Simulation summary

CuZr2O5 (#9) by the learned potential PET-MAD, at its own relaxed structure and not DFT's → MLIP-relaxed volume 13.64 A^3/atom, ML-potential energy of formation for structures optimised with the same potential -2.816 eV per atom, ML-potential decomposition energy (negative if stable, all structures relaxed with the same potential) 180 meV atom⁻¹
Sc2Ni2Si3 (P21/m) by the learned potential PET-OMATPES, at its own relaxed structure and not DFT's → MLIP-relaxed volume 15.19 A^3/atom, ML-potential energy of formation for structures optimised with the same potential -0.650 eV per atom, ML-potential decomposition energy (negative if stable, all structures relaxed with the same potential) 188 meV atom⁻¹